formula; space group; theory; formation energy [eV/atom]
KNa2AsO4; No. 121; r2SCAN; -1.9
Lu3Cu3Sb4; I-43d; r²SCAN+rVV10; -0.7
CaMnAl11 intermetallic; No. 12; r2SCAN; -0.1
CuHf6N4 (copper hafnium nitride); No. 164; r2SCAN; -1.4